{"formula": "HfZr3O8", "sg": "P-4m2, no. 115", "xc": "DFT (PBE)", "unit-cell volume [Å³]": 137.6, "number of atoms in the cell": 12, "volume per atom [Å³]": 11.47}
{"formula": "Mg4ScO4N", "sg": "I4/m, no. 87", "xc": "r2SCAN meta-GGA", "unit-cell volume (Z = 2) [Å³]": 198.0}
{"formula": "Sn2GeSi", "sg": "P-4m2, no. 115", "xc": "DFT (PBE)", "unit-cell volume [Å³]": 115.5, "number of atoms in the cell": 4}
{"formula": "BaPdP", "sg": "P63/mmc", "xc": "r2SCAN meta-GGA", "unit-cell volume [Å³]": 146.3, "number of atoms in the cell": 6}
{"formula": "Fe2OF3", "sg": "Amm2", "xc": "r²SCAN+U", "unit-cell volume [Å³]": 139.3, "number of atoms in the cell": 12}
{"formula": "LaAu2", "sg": "P6/mmm, no. 191", "xc": "DFT (PBE)", "unit-cell volume [Å³]": 73.98, "number of atoms in the cell": 3}
{"formula": "NbTiMoS6", "sg": "P3m1, no. 156", "xc": "r²SCAN+D3(BJ)", "unit-cell volume (9 atoms) [Å³]": 168.0}
{"formula": "Tc2Si", "sg": "I4/mmm, no. 139", "xc": "r2SCAN meta-GGA", "unit-cell volume [Å³]": 79.02, "number of formula units Z": 2, "volume per atom [Å³]": 13.17}
{"formula": "Zr4Au3In", "sg": "P4/mmm, no. 123", "xc": "optB88-vdW", "unit-cell volume (8 atoms) [Å³]": 161.5}
{"formula": "HgCu2SiS2Se2", "sg": "Fmm2, no. 42", "xc": "PET-OMAD-S (machine-learned potential)", "unit-cell volume [Å³]": 650.4, "number of atoms in the cell": 32}
{"formula": "KV4O10F", "sg": "Cm, no. 8", "xc": "r2SCAN meta-GGA", "unit-cell volume [Å³]": 488.3, "number of atoms in the cell": 32}
{"formula": "FrNa2P", "sg": "Pmmn, no. 59", "xc": "DFT (PBEsol)", "unit-cell volume (Z = 2) [Å³]": 253.6, "volume per atom [Å³]": 31.70}
{"formula": "LiVTc2O6", "sg": "P1, no. 1", "xc": "r²SCAN+U", "unit-cell volume [Å³]": 102.5, "number of formula units Z": 1, "volume per atom [Å³]": 10.25}
{"formula": "Sn3S4Te2", "sg": "C2/m, no. 12", "xc": "optB88-vdW", "unit-cell volume [Å³]": 495.2, "number of atoms in the cell": 18, "volume per atom [Å³]": 27.51}
{"formula": "InGa2Sb2As", "sg": "P3m1, no. 156", "xc": "PET-OMat-S (machine-learned potential)", "unit-cell volume (6 atoms) [Å³]": 180.9, "volume per atom [Å³]": 30.14}
{"formula": "C4N5Se3", "sg": "P-1, no. 2", "xc": "r²SCAN+D3(BJ)", "unit-cell volume (24 atoms) [Å³]": 350.0}
{"formula": "CoNiB", "sg": "Fmmm, no. 69", "xc": "r²SCAN+rVV10", "unit-cell volume (Z = 8) [Å³]": 204.5}
{"formula": "NbW3Ni2Al6", "sg": "R3m, no. 160", "xc": "r2SCAN meta-GGA", "unit-cell volume (hexagonal axes, 36 atoms) [Å³]": 500.3}
{"formula": "CaNiAg4", "sg": "P-6m2", "xc": "DFT (PBEsol)", "unit-cell volume (6 atoms) [Å³]": 112.4}
{"formula": "CuInGeSe4", "sg": "I-4", "xc": "DFT (PBEsol)", "unit-cell volume [Å³]": 347.6, "number of formula units Z": 2}
{"formula": "NaFe2Cl7", "sg": "C2/c, no. 15", "xc": "r²SCAN+U+rVV10", "unit-cell volume [Å³]": 879.2, "number of atoms in the cell": 40}
{"formula": "Na2CO3", "sg": "C2/m, no. 12", "xc": "r2SCAN meta-GGA", "unit-cell volume (24 atoms) [Å³]": 269.5}
{"formula": "Hf2Al", "sg": "I4/mcm, no. 140", "xc": "SevenNet-l3i5 (machine-learned potential)", "unit-cell volume [Å³]": 245.2, "number of formula units Z": 4, "volume per atom [Å³]": 20.43}
{"formula": "GeSi3C3Sn", "sg": "P3m1, no. 156", "xc": "DFT-LDA", "unit-cell volume (16 atoms) [Å³]": 217.4, "volume per atom [Å³]": 13.59}
{"formula": "SnGeSSe", "sg": "P2_1/m, no. 11", "xc": "DFT-LDA", "unit-cell volume [Å³]": 179.8, "number of formula units Z": 2}
{"formula": "Mg2AsBiO6", "sg": "R3, no. 146", "xc": "HSE06 hybrid DFT", "unit-cell volume (hexagonal axes) [Å³]": 339.6, "number of atoms in the cell": 30}
{"formula": "GePS", "sg": "P222_1, no. 17", "xc": "r²SCAN+D4", "unit-cell volume (12 atoms) [Å³]": 276.5}
{"formula": "β-cristobalite SiO2", "sg": "Fd-3m, no. 227", "xc": "PET-OMAD-S+D3(BJ) (machine-learned potential)", "unit-cell volume (24 atoms) [Å³]": 408.8, "volume per atom [Å³]": 17.03}
{"formula": "NaVO3", "sg": "R-3, no. 148", "xc": "r2SCAN meta-GGA", "unit-cell volume (hexagonal axes) [Å³]": 339.6, "number of atoms in the cell": 30}
{"formula": "Ba2PdAg3Sb4", "sg": "P-4m2", "xc": "r²SCAN+rVV10", "unit-cell volume [Å³]": 261.5, "number of formula units Z": 1}
{"formula": "Sc4Ir2Zn", "sg": "R-3m, no. 166", "xc": "N12", "unit-cell volume (hexagonal axes, Z = 3) [Å³]": 388.1}
{"formula": "CdAlGaSe2Te2", "sg": "C2, no. 5", "xc": "MACE-MPA-0 (machine-learned potential)", "unit-cell volume [Å³]": 426.3, "number of atoms in the cell": 14}